DFT results

We ran DFT-r2SCAN on Ca2[B3O4(OH)4]Cl (P21/c) and found that its formation energy relative to the convex hull is 0.0 meV atom⁻¹, its crystal binding energy relative to isolated atoms is 5.43 eV per atom and its density is 2.58 g/cm³. We ran r²SCAN+rVV10 on trigonal ordered LiSr0.5Ca0.5Sb (P-3m1) and found that its formation energy relative to the convex hull is 12 meV atom⁻¹, its crystal binding energy relative to isolated atoms is 3.28 eV per atom, its density is 4.11 g/cm³ and its formation energy per atom including spin-orbit coupling is -1.113 eV per atom. When monoclinic (C6H8N4)Cl2 (C2/m) is calculated with r²SCAN+rVV10, the formation energy relative to the convex hull is 184 meV atom⁻¹, the crystal binding energy relative to isolated atoms is 4.58 eV per atom and the density is 1.57 g/cm³. When In3(BF4)F2 (Cmcm) is calculated with r²SCAN+rVV10, the formation energy relative to the convex hull is 74 meV atom⁻¹, the crystal binding energy relative to isolated atoms is 4.28 eV per atom and the density is 4.19 g/cm³. We ran r²SCAN+rVV10 on triclinic C22H20CdN6O10 (P-1) and found that its formation energy relative to the convex hull is 179 meV atom⁻¹, its crystal binding energy relative to isolated atoms is 5.08 eV per atom and its density is 1.91 g/cm³. When orthorhombic PdCuRbF5 (Pnma) is calculated with r²SCAN+U, the formation energy relative to the convex hull is 12 meV atom⁻¹ and the density is 4.82 g/cm³. When Cs3NaSn4 (Cmcm) is calculated with DFT-r2SCAN, the formation energy relative to the convex hull is 0.0 meV atom⁻¹, the crystal binding energy relative to isolated atoms is 2.42 eV per atom, the density is 4.25 g/cm³ and the formation energy per atom including spin-orbit coupling is -0.401 eV per atom. When orthorhombic CuRb2I2Cl2 (Cmce) is calculated with r²SCAN+U+rVV10, the formation energy relative to the convex hull is 21 meV atom⁻¹, the density is 4.04 g/cm³ and the formation energy per atom including spin-orbit coupling is -1.360 eV per atom. When orthorhombic InNaSiS4 (Cmcm) is calculated with DFT-r2SCAN, the formation energy relative to the convex hull is 32 meV atom⁻¹, the crystal binding energy relative to isolated atoms is 3.79 eV per atom and the density is 2.96 g/cm³. When monoclinic Be2CuCl6 (C2/c) is calculated with r²SCAN+rVV10, the formation energy relative to the convex hull is 48 meV atom⁻¹, the crystal binding energy relative to isolated atoms is 3.56 eV per atom and the density is 2.50 g/cm³. When tetragonal Cu2EuBaTe2F2 (P4mm) is calculated with DFT-r2SCAN, the formation energy relative to the convex hull is 42 meV atom⁻¹, the crystal binding energy relative to isolated atoms is 4.38 eV per atom, the density is 6.82 g/cm³ and the formation energy per atom including spin-orbit coupling is -2.082 eV per atom. We ran r²SCAN+rVV10 on trigonal SnNpInCl6 (P-31c) and found that its formation energy relative to the convex hull is 115 meV atom⁻¹, its crystal binding energy relative to isolated atoms is 3.76 eV per atom, its density is 3.86 g/cm³ and its formation energy per atom including spin-orbit coupling is -1.627 eV per atom. We ran DFT-r2SCAN on EuHCl (P4/nmm) and found that its formation energy relative to the convex hull is 0.0 meV atom⁻¹, its crystal binding energy relative to isolated atoms is 3.71 eV per atom and its density is 5.61 g/cm³. We ran DFT-r2SCAN on Cu3O2(AsO4) (Cmc21) and found that its formation energy relative to the convex hull is 70 meV atom⁻¹, its crystal binding energy relative to isolated atoms is 4.02 eV per atom and its density is 4.94 g/cm³. When trigonal Tc2CaBa3O9 (P-3m1) is calculated with DFT-r2SCAN, the formation energy relative to the convex hull is 0.0 meV atom⁻¹, the crystal binding energy relative to isolated atoms is 5.68 eV per atom and the density is 6.24 g/cm³. When K2HfBr6 (P21/c) is calculated with r²SCAN+rVV10, the formation energy relative to the convex hull is 0.0 meV atom⁻¹, the crystal binding energy relative to isolated atoms is 3.76 eV per atom, the density is 4.24 g/cm³ and the formation energy per atom including spin-orbit coupling is -1.823 eV per atom.